formula & space group & method & calculated bandgap [eV] \\
\hline
Tc2AlSi2 & I4/mmm, tetragonal & PBE & 0.00 \\
Tl3BiS3 & R3m, rhombohedral & HSE06 & 1.71 \\